formula	space group	functional	remark	magnetic moment [μB per formula unit]
NpSrBr6	R-3	r2SCAN+U	-	3.00
InY2	P63/mmc	r2SCAN	the magnetic order is undecided	0.00